| Compound | Symmetry | Theory | Result |
|---|---|---|---|
| KAgO | I4/mmm, No. 139 | HSE06 | conventional cell volume (Z = 8) 542.2 Å³ |
| RaSc2O4 | P21 | HSE06 | conventional cell volume (Z = 4) 532.0 Å³ |
| CClAs | I4mm | r2SCAN+D3(BJ) | conventional cell volume (Z = 2) 201.8 Å³ |
| orthorhombic FeS2 | - | PET-OMAD-S (machine-learned potential) | conventional cell volume 77.98 Å³; number of formula units Z 2 |